Q: What does r²SCAN give for Zr₂V₄Zn₃C₃ (space group C2/c, #15)?
A: The electrons per atom (filled shells, C 2p) is 3.3 and the band centre from the Fermi level (filled shells, C 2p) is -4.11 eV.

Task: estimate the r2SCAN+rVV10 result for HgC₁₂N₆H₈Cl₂ (space group P-1, #2).
Answer: electrons per atom (filled shells, Hg 5d) 9.9, band centre from the valence band top (filled shells, Hg 5d) -5.40 eV, electrons per atom (filled shells, C 2p) 2.7, band centre from the valence band top (filled shells, C 2p) -5.40 eV, electrons per atom (filled shells, N 2p) 3.3 and band centre from the valence band top (filled shells, N 2p) -4.67 eV

Q: What does r²SCAN give for La2MnN3 (space group Immm)?
A: The electrons per atom (filled shells, La 5d) is 1.5, the band centre from the valence band top (filled shells, La 5d) is -2.16 eV, the electrons per atom (filled shells, La 4f) is 0.2, the band centre from the valence band top (filled shells, La 4f) is -1.43 eV, the electrons per atom (filled shells, Mn 3d) is 5.1 and the band centre from the valence band top (filled shells, Mn 3d) is -3.12 eV.

Task: estimate the r2SCAN+rVV10 result for ordered CaAs₀.₅P₀.₅ (space group P-6m2, #187).
Answer: electrons per atom (filled shells, As 4s) 1.8, band centre from the valence band top (filled shells, As 4s) -10.39 eV, electrons per atom (filled shells, As 4p) 4.5, band centre from the valence band top (filled shells, As 4p) -2.23 eV, electrons per atom (filled shells, P 3p) 4.5 and band centre from the valence band top (filled shells, P 3p) -2.51 eV